Computed values

According to PBE0, a pair made of a substitutional Cl impurity at the O site and a substitutional N impurity at the O site in monoclinic ZrO2 (space group P21/c) (remark: at or just beyond a band edge in HSE06) has a charge-state transition level (−1/−2) referenced to the VBM of 5.63 eV and a charge-state transition level (−1/−2) under the CBM of 0.34 eV.
At the r²SCAN with HSE06 band edges level, F on O's site in CsY(SeO4)2 (space group P-3m1) (site 2d at 1/3 2/3 0.09) (remark: The perfect crystal gains by a distortion that a defect or a carrier set off in another calculation, so it is probably unstable at 0 K, and these numbers are for the undistorted form) shows a charge-state transition level (0/−1) referenced to the VBM of 3.48 eV and a charge-state transition level (0/−1) under the CBM of 2.68 eV.
At the DD-RSH-CAM level, Zr on La's site in KLaS2 (space group R-3m) (remark: further charges may be stable) shows a charge-state transition level (+1/0) referenced to the VBM of 3.51 eV and a charge-state transition level (+1/0) under the CBM of 0.71 eV.
At the HSE level, Br on S's site in HfS3 (space group Cmcm) (site 4c at 0 0.72 0.25) shows a charge-state transition level (+1/−1) referenced to the VBM of 1.50 eV and a charge-state transition level (+1/−1) under the CBM of 0.29 eV.
According to HSE, a substitutional H impurity at the O site in amorphous O0.6La0.2Al0.2 (site-to-site average) (remark: this method failed its lab check; a learned potential made the glass; the carrier often lies away from the defect) has a charge-state transition level (+1/0) referenced to the VBM of 4.78 eV, a charge-state transition level (+1/0) under the CBM of 0.49 eV, a charge-state transition level (0/−1) referenced to the VBM of 4.46 eV, a charge-state transition level (0/−1) under the CBM of 0.80 eV, a charge-state transition level (+1/−1) referenced to the VBM of 4.62 eV and a charge-state transition level (+1/−1) under the CBM of 0.65 eV.
According to HSE, a S vacancy in orthorhombic Rb2Pt3S4 (space group Fmmm) has a charge-state transition level (+1/0) referenced to the VBM of 0.08 eV, a charge-state transition level (+1/0) under the CBM of 2.29 eV, a charge-state transition level (0/−1) referenced to the VBM of 2.21 eV and a charge-state transition level (0/−1) under the CBM of 0.16 eV.
According to r²SCAN with HSE06 band edges, Zn on Se's site in MgZn7Se8 (space group F-43m) (site 16e at 0.63 0.63 0.63) has a charge-state transition level (+2/+1) referenced to the VBM of 1.33 eV, a charge-state transition level (+2/+1) under the CBM of 1.16 eV, a charge-state transition level (+1/0) referenced to the VBM of 1.59 eV, a charge-state transition level (+1/0) under the CBM of 0.90 eV, a charge-state transition level (0/−1) referenced to the VBM of 2.19 eV and a charge-state transition level (0/−1) under the CBM of 0.30 eV.
According to HSE, a Se vacancy in rhombohedral CaMgSe2 (space group R-3m) (remark: further charges may be stable) has a charge-state transition level (+2/+1) referenced to the VBM of 1.73 eV, a charge-state transition level (+2/+1) under the CBM of 1.64 eV, a charge-state transition level (+1/0) referenced to the VBM of 2.34 eV and a charge-state transition level (+1/0) under the CBM of 1.03 eV.